TaNb5Cd4 (Cmmm) by PET-MAD-S 1.6 (machine-learned potential) => volume of the conventional unit cell 385.5 Å³, number of atoms in the cell 20, volume per atom 19.28 Å³
Hf2CuAuZn8 (Immm) by PET-OMAD-S (machine-learned potential) => unit-cell volume (24 atoms) 360.5 Å³, volume per atom 15.02 Å³
VHg₁₂Mg₃Se₁₆ (No. 160) by r2SCAN+rVV10 => unit cell volume (hexagonal axes, 96 atoms) 2703 Å³
PtLa (No. 194) by r2SCAN meta-GGA => cell volume (Z = 2) 106.5 Å³